DFT results

formula	symmetry	theory	result
TiSi2(001) (Fddd)/β-PbF2(111)	-	r2SCAN+rVV10	shortest distance across 1.78 Å; interface dipole 0.28 eV
Cu5PuBr12	C2/m	r2SCAN+U+rVV10	net moment 0.39 μB per atom